First-principles data

formula	space group	theory	cell volume (Z = 1) [Å³]
Ba$_4$InBi$_8$	Pmm2	r2SCAN+rVV10	473.2